Computed values

According to DFT-r2SCAN, Mg3Au [P63/mmc] (remark: metallic, and in good metals electrons carry most of the heat) has a bulk over shear modulus of 1.95, a longitudinal sound speed of 4.40 km/s, a transverse sound speed of 2.43 km/s, a mean sound speed of 2.71 km/s, a Debye temperature of 297 K and a minimum lattice thermal conductivity of 0.70 W/(m K).
At the DFT-r2SCAN level, Pt2LaCaP2 [P-3m1, trigonal] (remark: metallic, and in good metals electrons carry most of the heat) shows a bulk over shear modulus of 2.27, a longitudinal sound speed of 4.49 km/s, a transverse sound speed of 2.36 km/s, a mean sound speed of 2.64 km/s, a Debye temperature of 287 K and a minimum lattice thermal conductivity of 0.68 W/(m K).
At the DFT-r2SCAN level, PtY2 [Pnma, orthorhombic] (remark: metallic, and in good metals electrons carry most of the heat) shows a bulk over shear modulus of 3.05, a longitudinal sound speed of 3.60 km/s, a transverse sound speed of 1.72 km/s, a mean sound speed of 1.93 km/s, a Debye temperature of 196 K and a minimum lattice thermal conductivity of 0.46 W/(m K).
At the DFT-r2SCAN level, NaK3P2O6F2 [P-3m1, trigonal] shows a bulk over shear modulus of 2.15, a longitudinal sound speed of 4.78 km/s, a transverse sound speed of 2.56 km/s, a mean sound speed of 2.86 km/s, a Debye temperature of 346 K and a minimum lattice thermal conductivity of 0.91 W/(m K).
At the DFT-r2SCAN level, Cu4ScY [Immm, orthorhombic] (remark: metallic, and in good metals electrons carry most of the heat) shows a bulk over shear modulus of 4.28, a longitudinal sound speed of 4.39 km/s, a transverse sound speed of 1.85 km/s, a mean sound speed of 2.09 km/s, a Debye temperature of 243 K and a minimum lattice thermal conductivity of 0.68 W/(m K).
According to DFT-r2SCAN, TiLaAsO2 [Cmcm, orthorhombic] (remark: metallic, and in good metals electrons carry most of the heat) has a bulk over shear modulus of 1.82, a longitudinal sound speed of 6.11 km/s, a transverse sound speed of 3.44 km/s, a mean sound speed of 3.83 km/s, a Debye temperature of 453 K and a minimum lattice thermal conductivity of 1.1 W/(m K).
According to DFT-r2SCAN, ErOs2 [P63/mmc] (remark: metallic, and in good metals electrons carry most of the heat) has a bulk over shear modulus of 4.68, a longitudinal sound speed of 4.16 km/s, a transverse sound speed of 1.70 km/s, a mean sound speed of 1.92 km/s, a Debye temperature of 220 K and a minimum lattice thermal conductivity of 0.62 W/(m K).
According to DFT-r2SCAN, Ga3NiBa [Cmcm, orthorhombic] (remark: metallic, and in good metals electrons carry most of the heat) has a bulk over shear modulus of 2.00, a longitudinal sound speed of 3.91 km/s, a transverse sound speed of 2.14 km/s, a mean sound speed of 2.39 km/s, a Debye temperature of 258 K and a minimum lattice thermal conductivity of 0.60 W/(m K).
According to DFT-r2SCAN, Fe5RuAl6 [P2/m] (remark: metallic, and in good metals electrons carry most of the heat) has a bulk over shear modulus of 1.47, a longitudinal sound speed of 6.77 km/s, a transverse sound speed of 4.05 km/s, a mean sound speed of 4.48 km/s, a Debye temperature of 575 K and a minimum lattice thermal conductivity of 1.5 W/(m K).
According to DFT-r2SCAN, ZnAl2S4 [P-42m] has a bulk over shear modulus of 1.73, a longitudinal sound speed of 6.07 km/s, a transverse sound speed of 3.47 km/s, a mean sound speed of 3.85 km/s, a Debye temperature of 419 K and a minimum lattice thermal conductivity of 0.96 W/(m K).
According to DFT-r2SCAN, Zn2EuP2 [P-3m1, trigonal] has a bulk over shear modulus of 1.53, a longitudinal sound speed of 4.80 km/s, a transverse sound speed of 2.84 km/s, a mean sound speed of 3.15 km/s, a Debye temperature of 347 K and a minimum lattice thermal conductivity of 0.80 W/(m K).
According to DFT-r2SCAN, Zn3Rh2Y2 [C2/m, monoclinic] (remark: metallic, and in good metals electrons carry most of the heat) has a bulk over shear modulus of 2.68, a longitudinal sound speed of 4.48 km/s, a transverse sound speed of 2.24 km/s, a mean sound speed of 2.51 km/s, a Debye temperature of 284 K and a minimum lattice thermal conductivity of 0.72 W/(m K).
At the DFT-r2SCAN level, copper(I) hexafluoroantimonate [Fm-3m, cubic] shows a bulk over shear modulus of 3.74, a longitudinal sound speed of 4.69 km/s, a transverse sound speed of 2.08 km/s, a mean sound speed of 2.35 km/s, a Debye temperature of 275 K and a minimum lattice thermal conductivity of 0.76 W/(m K).
At the DFT-r2SCAN level, Al2Ga2CaBa [P-3m1, trigonal] (remark: metallic, and in good metals electrons carry most of the heat) shows a bulk over shear modulus of 1.38, a longitudinal sound speed of 4.69 km/s, a transverse sound speed of 2.85 km/s, a mean sound speed of 3.14 km/s, a Debye temperature of 314 K and a minimum lattice thermal conductivity of 0.65 W/(m K).
At the DFT-r2SCAN level, Co3Sc2Ge [P63/mmc, hexagonal] (remark: metallic, and in good metals electrons carry most of the heat) shows a bulk over shear modulus of 1.84, a longitudinal sound speed of 5.90 km/s, a transverse sound speed of 3.31 km/s, a mean sound speed of 3.68 km/s, a Debye temperature of 450 K and a minimum lattice thermal conductivity of 1.2 W/(m K).
At the DFT-r2SCAN level, Nb8N [P42/mnm] (remark: metallic, and in good metals electrons carry most of the heat) shows a bulk over shear modulus of 3.55, a longitudinal sound speed of 5.66 km/s, a transverse sound speed of 2.56 km/s, a mean sound speed of 2.89 km/s, a Debye temperature of 336 K and a minimum lattice thermal conductivity of 0.92 W/(m K).
At the DFT-r2SCAN level, Mn5Ta4Hf [P4/mmm, tetragonal] (remark: metallic, and in good metals electrons carry most of the heat) shows a bulk over shear modulus of 2.02, a longitudinal sound speed of 5.35 km/s, a transverse sound speed of 2.92 km/s, a mean sound speed of 3.26 km/s, a Debye temperature of 399 K and a minimum lattice thermal conductivity of 1.1 W/(m K).
According to DFT-r2SCAN, Gd [R-3m] (remark: metallic, and in good metals electrons carry most of the heat) has a bulk over shear modulus of 1.54, a longitudinal sound speed of 3.06 km/s, a transverse sound speed of 1.80 km/s, a mean sound speed of 2.00 km/s, a Debye temperature of 183 K and a minimum lattice thermal conductivity of 0.35 W/(m K). In experiments on Gd (P63/mmc), the longitudinal speed of sound is 2950 m/s, the transverse speed of sound is 1680 m/s and the Debye temperature is 160 K (calorimetric, fit at T near theta/2).
According to DFT-r2SCAN, Hf3Ge [P42/n, tetragonal] (remark: metallic, and in good metals electrons carry most of the heat) has a bulk over shear modulus of 1.89, a longitudinal sound speed of 4.22 km/s, a transverse sound speed of 2.35 km/s, a mean sound speed of 2.62 km/s, a Debye temperature of 286 K and a minimum lattice thermal conductivity of 0.67 W/(m K).
At the DFT-r2SCAN level, CuCa2Ge3 [Fmmm, orthorhombic] (remark: metallic, and in good metals electrons carry most of the heat) shows a bulk over shear modulus of 1.36, a longitudinal sound speed of 5.20 km/s, a transverse sound speed of 3.17 km/s, a mean sound speed of 3.50 km/s, a Debye temperature of 375 K and a minimum lattice thermal conductivity of 0.83 W/(m K).
According to DFT-r2SCAN, TiHf5 [P-62m, hexagonal] (remark: metallic, and in good metals electrons carry most of the heat) has a bulk over shear modulus of 1.90, a longitudinal sound speed of 3.94 km/s, a transverse sound speed of 2.19 km/s, a mean sound speed of 2.44 km/s, a Debye temperature of 261 K and a minimum lattice thermal conductivity of 0.60 W/(m K).
At the r2SCAN+U level, VZrSr2O6 [P21/c, monoclinic] shows a bulk over shear modulus of 2.13, a longitudinal sound speed of 7.18 km/s, a transverse sound speed of 3.85 km/s, a mean sound speed of 4.30 km/s, a Debye temperature of 549 K and a minimum lattice thermal conductivity of 1.5 W/(m K).
According to r2SCAN+rVV10, ZnLaAsSe [R-3m, rhombohedral] has a bulk over shear modulus of 1.99, a longitudinal sound speed of 3.29 km/s, a transverse sound speed of 1.80 km/s, a mean sound speed of 2.01 km/s, a Debye temperature of 201 K and a minimum lattice thermal conductivity of 0.43 W/(m K).
According to DFT-r2SCAN, RhGe13Si17P [Pm] (remark: metallic, and in good metals electrons carry most of the heat) has a bulk over shear modulus of 1.53, a longitudinal sound speed of 6.54 km/s, a transverse sound speed of 3.86 km/s, a mean sound speed of 4.28 km/s, a Debye temperature of 462 K and a minimum lattice thermal conductivity of 1.0 W/(m K).
According to r2SCAN+U, Ni2CrTi3(PO4)6 [R3] has a bulk over shear modulus of 2.23, a longitudinal sound speed of 8.27 km/s, a transverse sound speed of 4.39 km/s, a mean sound speed of 4.90 km/s, a Debye temperature of 638 K and a minimum lattice thermal conductivity of 1.8 W/(m K).
At the DFT-r2SCAN level, GaPt9Mn2 [P4/mmm, tetragonal] (remark: metallic, and in good metals electrons carry most of the heat) shows a bulk over shear modulus of 2.84, a longitudinal sound speed of 4.35 km/s, a transverse sound speed of 2.13 km/s, a mean sound speed of 2.39 km/s, a Debye temperature of 289 K and a minimum lattice thermal conductivity of 0.79 W/(m K).
According to r2SCAN+rVV10, Ti2TaS6 [C2/m] (remark: metallic, and in good metals electrons carry most of the heat) has a bulk over shear modulus of 1.82, a longitudinal sound speed of 4.15 km/s, a transverse sound speed of 2.34 km/s, a mean sound speed of 2.60 km/s, a Debye temperature of 286 K and a minimum lattice thermal conductivity of 0.67 W/(m K).
At the DFT-r2SCAN level, AgB2S4O16 [P-1, triclinic] shows a bulk over shear modulus of 1.96, a longitudinal sound speed of 3.81 km/s, a transverse sound speed of 2.10 km/s, a mean sound speed of 2.34 km/s, a Debye temperature of 297 K and a minimum lattice thermal conductivity of 0.81 W/(m K).
According to r2SCAN+rVV10, copper(II) thiocyanate [P-1, triclinic] has a bulk over shear modulus of 2.00, a longitudinal sound speed of 3.85 km/s, a transverse sound speed of 2.11 km/s, a mean sound speed of 2.35 km/s, a Debye temperature of 274 K and a minimum lattice thermal conductivity of 0.69 W/(m K).
At the DFT-r2SCAN level, CrWP2 [Pmc21, orthorhombic] (remark: metallic, and in good metals electrons carry most of the heat) shows a bulk over shear modulus of 1.20, a longitudinal sound speed of 5.90 km/s, a transverse sound speed of 3.71 km/s, a mean sound speed of 4.08 km/s, a Debye temperature of 507 K and a minimum lattice thermal conductivity of 1.3 W/(m K).
At the DFT-r2SCAN level, NiMg4 [I4/m, tetragonal] (remark: metallic, and in good metals electrons carry most of the heat) shows a bulk over shear modulus of 1.60, a longitudinal sound speed of 5.80 km/s, a transverse sound speed of 3.39 km/s, a mean sound speed of 3.76 km/s, a Debye temperature of 422 K and a minimum lattice thermal conductivity of 1.0 W/(m K).
At the DFT-r2SCAN level, NaBH4 [Pnma] shows a bulk over shear modulus of 1.68, a longitudinal sound speed of 5.77 km/s, a transverse sound speed of 3.32 km/s, a mean sound speed of 3.69 km/s, a Debye temperature of 530 K and a minimum lattice thermal conductivity of 1.6 W/(m K).